- Sc-Zr-Zn compound ScZr<sub>3</sub>Zn<sub>8</sub> (R3m, No. 160): DFT-r2SCAN net magnetic moment 4.06 μB per formula unit
- Mg<sub>2</sub>WSe<sub>5</sub> (magnesium tungsten selenide) (P1, No. 1): r2SCAN+rVV10 net magnetic moment 0.00 μB per formula unit
- CrV2O5 (C2/c): DFT-HSE06 net magnetic moment 0.00 μB per formula unit
- Li-Os-Pt compound LiOsPt (P3m1, No. 156): DFT-r2SCAN net magnetic moment 0.00 μB per formula unit